1. K<sub>2</sub>Cu(C<sub>2</sub>O<sub>4</sub>)<sub>2</sub>·4H<sub>2</sub>O [No. 14]: r²SCAN+U+rVV10 n(C 2p) per atom summed over filled states 1.9, normalized first moment of the occupied C 2p projected density of states about the VBM -6.56 eV, n(O 2p) per atom summed over filled states 4.8, normalized first moment of the occupied O 2p projected density of states about the VBM -3.50 eV